crystal, symmetry, method, result
CaFeRhAs2, I-4m2, DFT-r2SCAN, ħω_p 1.90 eV; r.m.s. Fermi speed 1.87 ×10⁵ m/s; electrical resistivity times electron MFP 29.6 ×10⁻¹⁶ Ω m²
Ba3In3Ge2TaO14, P3, "derived from the study of a defect (r²SCAN, against HSE06's band edges), and from the study of self-trapping (r²SCAN, with the carrier's self-interaction removed)", energy cost of replacing a hole with a proton -1.29 eV